DFT results

With MS1, we obtain for ScGe2TaO6 [Amm2] a formation energy of -2.33 eV/atom.

Calculations on InAl2NAs2 [P3m1, No. 156] with DFT-PBEsol yield a formation energy of -0.31 eV/atom.

With r2SCAN+rVV10, we obtain for AgTaSb2S6 [Pbcn, No. 60] a formation energy of -0.56 eV/atom.

Calculations on Ni3Rh4 [Cm, No. 8] with DFT-r2SCAN yield a formation energy of 0.03 eV/atom.

Calculations on TiNb2N3 [P63mc] with DFT-PBEsol yield a formation energy of -1.07 eV/atom.

Calculations on Ag2CuSbO4 [C2/m, No. 12] with r2SCAN+rVV10 yield a formation energy of -0.92 eV/atom.

With r2SCAN+rVV10, we obtain for Ba2AuAs2 [C2/m, No. 12] a formation energy of -1.11 eV/atom.

With r2SCAN+rVV10, we obtain for C14H15Cl2HgN3 [P-1, No. 2] a formation energy of -0.10 eV/atom.

With DFT-PBEsol, we obtain for Hf3Ta4C7 [R-3m, No. 166] a formation energy of -0.83 eV/atom.

Calculations on La2Ir3AuGe4 [P-4m2, No. 115] with DFT-r2SCAN yield a formation energy of -0.77 eV/atom.

With DFT-r2SCAN, we obtain for Hf6WBi2 [P-62m, No. 189] a formation energy of -0.10 eV/atom.

With DFT-PBE, we obtain for La2Hf2O7 pyrochlore a formation energy of -3.53 eV/atom.